DFT results

At the PBEsol level, ZnB2GeO6 (R-3) shows a cell volume (hexagonal axes, 30 atoms) of 263.0 Å³ and a volume per atom of 8.766 Å³. At the PET-OMAD-S (machine-learned potential) level, cubic Laves phase LaAl2 (Fd-3m) shows a unit cell volume (Z = 8) of 517.2 Å³ and a volume per atom of 21.55 Å³. According to r2SCAN, YMg2O3 (Immm, no. 71) has a cell volume of 135.1 Å³ and a number of formula units Z of 2. According to r2SCAN+rVV10, Ca6TeS4 (Cmcm, no. 63) has a unit-cell volume of 1115 Å³ and a number of atoms in the cell of 44. At the SevenNet-l3i5 (machine-learned potential) level, Sc3RhNi2Ge3 (Amm2, no. 38) shows a cell volume of 284.6 Å³, a number of atoms in the cell of 18 and a volume per atom of 15.81 Å³. According to PBEsol, V2Ru3Zn (P4/mmm, no. 123) has a volume of the conventional unit cell (Z = 1) of 78.89 Å³ and a volume per atom of 13.15 Å³. According to r2SCAN+rVV10, CaPbTi2O6 (Pm, no. 6) has a unit cell volume (Z = 2) of 233.6 Å³ and a volume per atom of 11.68 Å³. At the r2SCAN+U level, NiO (I4/m, no. 87) shows a conventional cell volume of 214.9 Å³ and a number of atoms in the cell of 16. At the PET-OMAD-S (machine-learned potential) level, CsIrS2 (R3m, no. 160) shows a unit cell volume (hexagonal axes) of 261.0 Å³ and a number of atoms in the cell of 12. At the PBEsol level, RuAgGaAl (F-43m, no. 216) shows a unit cell volume of 230.3 Å³ and a number of formula units Z of 4. According to r2SCAN+rVV10, MgSiTe3 (P-1, no. 2) has a cell volume of 289.7 Å³ and a number of atoms in the cell of 10. At the HSE06 level, AgCuIn2S4 (I-4, no. 82) shows a unit-cell volume of 369.8 Å³ and a number of atoms in the cell of 16. At the SevenNet-0 (machine-learned potential) level, PdNiCuSb (Pmmm, no. 47) shows a volume of the conventional unit cell of 59.58 Å³ and a number of atoms in the cell of 4. At the r2SCAN level, Ca5Hg3 (I4/mcm) shows a volume of the unit cell of 978.9 Å³, a number of atoms in the cell of 32 and a volume per atom of 30.59 Å³. At the r2SCAN+rVV10 level, cubic RbMnF3 shows a cell volume of 74.75 Å³ and a number of formula units Z of 1. At the PBEsol level, Zr8CoPd6Au2Pb8 (P-42m, no. 111) shows a volume of the unit cell of 535.8 Å³ and a number of atoms in the cell of 25. According to RPBE, Cd2NF (R-3m, no. 166) has a unit-cell volume (hexagonal axes) of 191.4 Å³ and a number of atoms in the cell of 12. According to PBE+D3(BJ), Pd3In4Sn (P4mm, no. 99) has a unit cell volume of 158.7 Å³ and a number of formula units Z of 1. At the TM level, MgPd2Al (P4/mmm, no. 123) shows a unit cell volume (4 atoms) of 59.43 Å³. According to HSE06+D3, MgGa2Se4 (R-3m) has a unit-cell volume (hexagonal axes, Z = 3) of 485.7 Å³. At the PBE+D3 level, ordered Ga0.75In0.25N (P-43m, no. 215) shows a cell volume V (8 atoms) of 102.7 Å³. At the HSE06+D3(BJ) level, ZrPtS3Se (Cm, no. 8) shows a unit cell volume (Z = 2) of 240.9 Å³. At the rVV10 level, Pt2SSe3 (P-3m1) shows a unit cell volume of 254.8 Å³ and a number of formula units Z of 2. At the r2SCAN level, L12 FePd3 shows a unit cell volume (Z = 1) of 57.52 Å³.